## La<sub>2</sub>O<sub>9</sub>Si<sub>3</sub> (P6<sub>3</sub>/m)
r2SCAN with the gap of HSE06, with independent particles results
max. principal optical refractive index extrapolated to zero photon energy: 1.69
effective single-oscillator energy: 12.4 eV

## InOSr<sub>3</sub> (P6<sub>3</sub>/mmc)
r2SCAN+rVV10 results
mean Bader basin volume V<sub>Bader</sub> of Sr: 21.7 Å^3
mean Bader basin volume V<sub>Bader</sub> of In: 62.1 Å^3
mean Bader basin volume V<sub>Bader</sub> of O: 16.0 Å^3

## CdF<sub>8</sub>Mn<sub>2</sub>Sr (Cmmm)
HSE06 hybrid DFT results
calculated E<sub>g</sub>: 4.11 eV

## AcCl<sub>6</sub>Na<sub>2</sub>Rb (R3)
r2SCAN+rVV10 shifted to the HSE06 gap results
direct optical absorption onset E<sub>onset</sub> at 1 μm⁻¹: 6.55 eV
calculated onset–gap separation (E<sub>onset</sub> − E<sub>gap</sub>): 0.07 eV
direct optical absorption onset E<sub>onset</sub> at 10 μm⁻¹: 7.06 eV
direct absorption coefficient at 589 nm: 0.00 per μm
photovoltaic efficiency limit of a 0.5 μm film from direct optical transitions: 0.0 %

## GaInO<sub>5</sub>Sn (P2/m), electron transport
r2SCAN with spin–orbit coupling results
900 K Seebeck coefficient when doped to 1e+18 carriers per cubic centimeter: -462 μV K⁻¹
900 K Seebeck coefficient when doped to 1e+19 carriers per cubic centimeter: -268 μV K⁻¹
900 K Seebeck coefficient when doped to 1e+20 carriers per cubic centimeter: -104 μV K⁻¹

## Rb2KAg9Au6 (P6/mmm), (10-12) surface
r2SCAN meta-GGA results
surface energy per unit area: 0.71 J/m²

## anatase-type NOTa, -4.5% (001) biaxial strain, out-of-plane dimension fixed
PET-MAD-S 1.6+D3(BJ) (machine-learned potential) results
lowest optical phonon frequency at Γ (imaginary shown as negative): -102.0 cm⁻¹

## CaPdAu3 (Cmcm)
r2SCAN meta-GGA results
volume-normalised absorption cross-section of a small spherical particle in water over 400–700 nm: 22 μm²/μm³
volume-normalised absorption cross-section of a small spherical particle in water over 700–1350 nm: 5.3 μm²/μm³